We ran PBEsol+DMFT on IrNi (space group Pm-3m) and found that its electronic specific heat coefficient Cel/T is 5.564 mJ/(mol K²).
When CoMn₃N₄ (space group I-42m) is calculated with r²SCAN, the hull distance is 93 meV per atom, the cohesive energy Ec is 4.55 eV per atom, the DOS at the Fermi level is 0.43 per eV per atom, the bare linear specific-heat coefficient γb is 8.08 mJ/(mol K²) and the ρ_calc is 5.33 g/cm³.